HSE06 run on Ga4O3(BO3)2 (C2/m) finished: calculated VBM–CBM gap = 5.32 eV [expt.: band gap = 4.46 eV (powder, sol-gel synthesis)]
r²SCAN run on rhombohedral CsGeI3 finished: calculated VBM–CBM gap = 1.13 eV [expt.: band gap = 1.53 eV]
HSE06 run on triclinic bismuth cadmium fluoride (Bi2CdF12) (P-1, triclinic) finished: calculated VBM–CBM gap = 4.49 eV
HSE06 run on triclinic C14H10O2N2Cl2 (P-1, triclinic) finished: calculated VBM–CBM gap = 3.99 eV